Computed values

Task: estimate the DFT (r2SCAN) result for IrTe in P63/mmc.
Answer: unit-cell volume 81.08 Å³ and number of atoms in the cell 4

Task: estimate the PBEsol+D3(BJ) result for MgCdS$_2$ in R3m, No. 160.
Answer: unit-cell volume (hexagonal axes) 279.5 Å³ and number of atoms in the cell 12

Task: estimate the r2SCAN+rVV10 result for MnGaCr$_2$Te$_6$ in R3, No. 146.
Answer: unit-cell volume (hexagonal axes, 30 atoms) 780.9 Å³

Task: estimate the DFT (r2SCAN) result for In$_8$Ga$_3$ in C2/m, No. 12.
Answer: unit-cell volume 553.7 Å³ and number of atoms in the cell 22

Task: estimate the DFT (PBEsol) result for vacancy-ordered double perovskite Cs2TeBr6 in Fm-3m.
Answer: unit-cell volume 1284 Å³ and number of formula units Z 4

Task: estimate the DFT (PBEsol) result for GaNbO$_4$ in Cmmm, No. 65.
Answer: unit-cell volume 130.7 Å³ and number of atoms in the cell 12

Task: estimate the PET-OMat-S (machine-learned potential) result for Mg2Cd4TeSe5 in P1.
Answer: unit-cell volume 359.4 Å³, number of formula units Z 1 and volume per atom 29.95 Å³

Q: What does MACE-MPA-0 (machine-learned potential) give for Ag2Cu3Cl4Br in R3m?
A: The unit-cell volume (hexagonal axes, Z = 3) is 700.0 Å³.

Task: estimate the r2SCAN+U result for MgFeF$_6$ in P$\bar{1}$, No. 2.
Answer: unit-cell volume 95.84 Å³ and number of atoms in the cell 8

Q: What does DFT (PBEsol) give for In$_2$Al$_2$P$_3$Sb in R3m, No. 160?
A: The unit-cell volume (hexagonal axes) is 594.4 Å³ and the number of formula units Z is 3.

Q: What does DFT (PBEsol) give for MgZnGe$_2$O$_6$ in C2/c, No. 15?
A: The unit-cell volume (40 atoms) is 443.5 Å³.

Q: What does DFT (r2SCAN) give for Y$_3$PtIn$_3$Sn$_2$ in P$\bar{6}$2m, No. 189?
A: The unit-cell volume (Z = 1) is 219.4 Å³.

Q: What does DFT (PBEsol) give for zinc-blende SnGe?
A: The unit-cell volume is 228.0 Å³ and the number of formula units Z is 4.

Q: What does DFT (r2SCAN) give for InBiTe$_2$ in R$\bar{3}$m, No. 166?
A: The unit-cell volume (hexagonal axes) is 404.2 Å³ and the number of formula units Z is 3.

Task: estimate the DFT (r2SCAN) result for Rb$_2$ThO$_3$ in C2/m, No. 12.
Answer: unit-cell volume (Z = 4) 486.0 Å³

Q: What does OFR2 give for GaAl$_5$N$_5$As in Cm, No. 8?
A: The unit-cell volume is 291.4 Å³, the number of atoms in the cell is 24 and the volume per atom is 12.14 Å³.

Task: estimate the DFT (r2SCAN) result for Hg2ZnTe3 in P-3m1.
Answer: unit-cell volume 160.0 Å³ and number of atoms in the cell 6

Q: What does r2SCAN+rVV10 give for Ba$_4$PdAs$_2$ in Cc, No. 9?
A: The unit-cell volume (Z = 4) is 955.4 Å³.

Task: estimate the DFT (r2SCAN) result for K$_2$CoPd$_2$S$_4$ in Fmmm, No. 69.
Answer: unit-cell volume (Z = 4) 824.0 Å³

Task: estimate the rigid-ion Morse (force field) result for BaMgO2 in P3121.
Answer: unit-cell volume (Z = 3) 208.9 Å³

Task: estimate the revPBE+D3(BJ) result for Hg$_4$BeSeTe$_4$ in R3m, No. 160.
Answer: unit-cell volume (hexagonal axes, Z = 3) 936.5 Å³

Task: estimate the r2SCAN+rVV10 result for NaLiZn2Sb2 in P-4m2.
Answer: unit-cell volume 128.6 Å³ and number of formula units Z 1

Q: What does DFT (PBEsol) give for Al$_3$As$_2$Sb in P3m1, No. 156?
A: The unit-cell volume is 151.1 Å³ and the number of formula units Z is 1.

Task: estimate the DFT (r2SCAN) result for MnAuNi in I4mm (remark: not the ground state).
Answer: unit-cell volume (6 atoms) 84.68 Å³ and volume per atom 14.11 Å³

Task: estimate the DFT (PBEsol) result for Sc$_2$ZnSnO$_6$ in R3, No. 146.
Answer: unit-cell volume (hexagonal axes, Z = 3) 345.6 Å³ and volume per atom 11.52 Å³

Q: What does DFT (r2SCAN) give for Mg$_3$Zn$_{13}$ in Amm2, No. 38?
A: The unit-cell volume is 493.4 Å³ and the number of formula units Z is 2.

Q: What does r2SCAN+rVV10 give for ScSn$_2$NbO$_6$ in P$\bar{3}$1c, No. 163?
A: The unit-cell volume (Z = 2) is 328.6 Å³ and the volume per atom is 16.43 Å³.

Q: What does DFT (PBEsol) give for Zn$_3$Hg$_2$SeTe$_4$ in R3m, No. 160?
A: The unit-cell volume (hexagonal axes) is 882.2 Å³ and the number of atoms in the cell is 30.

Q: What does hybrid DFT (HSE06) give for AgCuIn$_2$S$_4$ in I$\bar{4}$, No. 82?
A: The unit-cell volume (16 atoms) is 369.8 Å³.

Task: estimate the PET-MAD-S 1.6 (machine-learned potential) result for LuTlPo$_2$ in R$\bar{3}$m, No. 166.
Answer: unit-cell volume (hexagonal axes, 12 atoms) 439.2 Å³ and volume per atom 36.60 Å³

Q: What does DFT (r2SCAN) give for NbGe in Immm, No. 71?
A: The unit-cell volume is 141.1 Å³ and the number of formula units Z is 4.

Task: estimate the HSE12s result for Zr2S in P-3m1.
Answer: unit-cell volume 60.03 Å³ and number of formula units Z 1